Calculated properties

Hf2ZrN4 (Cmcm) by Boltzmann equation in r2SCAN => share of the lattice thermal conductivity that is tunnelling between modes at 300 K by the Boltzmann equation in r2SCAN 3.86 %, ratio of the best direction's lattice thermal conductivity to the worst's at 300 K by the Boltzmann equation in r2SCAN 2.39, lattice thermal conductivity in its worst direction at 300 K by the Boltzmann equation in r2SCAN 8.22 W/(m K), mean width of the phonons, as a share of their frequency, at 300 K by the Boltzmann equation in r2SCAN 1.66 %, mean lattice thermal conductivity in r2SCAN at 300 K 12.5 W/(m K)
MgTaN2 (P4/mmm) by r²SCAN => volume 10.1 Å³/atom
C6H18Cl2N2O4 (P1) by r2SCAN+rVV10 => electrons per atom (filled shells, N 2p) 3.9, band centre from the valence band top (filled shells, N 2p) -6.90 eV, electrons per atom (filled shells, Cl 3p) 5.7, band centre from the valence band top (filled shells, Cl 3p) -0.48 eV
LaMnCoP2 (I-4m2) by r2SCAN + SOC => magnetic anisotropy constant 0.67 MJ/m³
Mg₄SnSe₂STe₂ (Pm) by PBEsol => volume 23.1 Å³/atom
Cu₃Ta₄O₁₂ (C2/m) by r²SCAN => bulk modulus 94 GPa
GdTl3 (Pm-3m) by r²SCAN => magnetic moment 0.00 μB/atom
L12 lanthanum tristannide by r²SCAN (remark: doubtful) => density of states within about 0.2 eV of the Fermi level 0.560 states/eV per atom